Calculated properties

| Formula | Space group | Functional | S<sub>vib</sub>(50 K) [J/(mol K)] | S<sub>vib</sub>(100 K) [J/(mol K)] | S<sub>vib</sub>(200 K) [J/(mol K)] | S<sub>vib</sub>(298 K) [J/(mol K)] | S<sub>vib</sub>(600 K) [J/(mol K)] | S<sub>vib</sub>(1000 K) [J/(mol K)] | lab value |
|---|---|---|---|---|---|---|---|---|---|
| ordered CdTe<sub>0.5</sub>Se<sub>0.25</sub>S<sub>0.25</sub> | I-42m, #121 | r2SCAN+rVV10 | 18.4 | 39.6 | 69.0 | 87.8 | 122.0 | 147.2 | - |
| zeolite Li-A(BW) (LiAlSiO<sub>4</sub>·H<sub>2</sub>O) | - | r2SCAN | 8 | 31 | 86 | 136 | 258 | 366 | - |
| V<sub>8</sub>MgO<sub>20</sub> | Pm, #6 | r2SCAN+U+rVV10 | 35 | 128 | 339 | 522 | 937 | 1282 | - |
| Cu<sub>2</sub>PrSi<sub>2</sub> | I4/mmm, #139 | r2SCAN | 11.5 | 45.0 | 105.0 | 148.5 | 231.5 | 294.5 | - |
| TiIn<sub>3</sub>Y<sub>3</sub>Te<sub>8</sub> | R-3m, #166 | r2SCAN+rVV10 | 130 | 312 | 544 | 690 | 948 | 1138 | - |
| SnSr<sub>2</sub>SbAs | P2<sub>1</sub>/m, #11 | r2SCAN+rVV10 | 38.5 | 95.0 | 171.0 | 218.5 | 304.5 | 368.0 | - |
| MnPS3 | P-31m | r2SCAN+rVV10 | 11.5 | 39.0 | 92.0 | 132.0 | 212.0 | 274.0 | - |
| rocksalt BaSe | - | r2SCAN+rVV10 | 15.2 | 39.6 | 71.0 | 90.4 | 124.8 | 150.2 | standard entropy = 90.8 J/(mol K) (B1, 298.15 K) |
| AuRbBr<sub>4</sub> | P2<sub>1</sub>/c, #14 | r2SCAN+rVV10 | 71.4 | 144.0 | 235.8 | 292.8 | 396.0 | 472.2 | - |
| RbGdS2 | R-3m | r2SCAN+rVV10 | 18.4 | 53.2 | 107.6 | 144.4 | 212.0 | 262.4 | - |
| VCu<sub>3</sub>Ba<sub>2</sub>S<sub>6</sub> | C2/c, #15 | r2SCAN | 72 | 173 | 324 | 430 | 629 | 780 | - |
| Cr<sub>2</sub>MnSe<sub>4</sub> | C2/m, #12 | r2SCAN | 20.3 | 74.2 | 167.3 | 230.3 | 348.6 | 436.8 | - |
| half-Heusler BiCoZr | - | r2SCAN | 9.6 | 33.3 | 73.5 | 101.1 | 151.8 | 189.6 | - |
| Ni<sub>3</sub>Zn<sub>2</sub>O<sub>8</sub> | C2/m, #12 | r2SCAN+U | 8 | 39 | 118 | 196 | 382 | 538 | - |
| BiRbF<sub>6</sub> | R-3, #148 | r2SCAN | 45.6 | 107.2 | 198.4 | 263.2 | 392.0 | 491.2 | - |
| SnBeN<sub>2</sub> | Pna2<sub>1</sub>, #33 | r2SCAN | 2.8 | 11.6 | 32.8 | 54.4 | 109.2 | 156.0 | - |
| BaS<sub>3</sub> | Aea2, #41 | r2SCAN+rVV10 | 24.0 | 58.4 | 109.6 | 144.4 | 210.8 | 260.8 | - |
| MoTi<sub>2</sub>Ba<sub>3</sub>O<sub>9</sub> | C2/m, #12 | r2SCAN+U | 20 | 81 | 216 | 328 | 561 | 746 | - |
| Cd<sub>2</sub>SrAs<sub>2</sub> | P-3m1, #164 | r2SCAN+rVV10 | 31.0 | 84.5 | 159.5 | 206.5 | 292.5 | 356.0 | - |
| FeNiAgF<sub>6</sub> | P-31c, #163 | r2SCAN+U | 27.0 | 76.5 | 167.4 | 239.4 | 383.4 | 495.0 | - |
| IrNi<sub>4</sub> | I4/m, #87 | r2SCAN | 8.5 | 40.0 | 102.5 | 147.0 | 231.0 | 294.0 | - |
| MgSn3Te4 | P4/mmm | r2SCAN+rVV10 | 78.4 | 183.2 | 311.2 | 388.8 | 527.2 | 628.8 | - |
| W<sub>2</sub>NiLi<sub>2</sub>O<sub>8</sub> | P-1, #2 | r2SCAN+U | 12 | 48 | 140 | 225 | 413 | 569 | - |
| KNOF2 | Pnma | r2SCAN | 18.0 | 52.5 | 109.0 | 149.0 | 226.5 | 286.0 | - |